Calculated properties

* Sc₃YO₆ (space group No. 11): r²SCAN shifted to the HSE06 gap refractive index at long wavelengths 2.04, electronic permittivity 4.17, refractive index at 589 nm 2.08, birefringence at long wavelengths 0.067, birefringence at 589 nm 0.071, Abbe number 39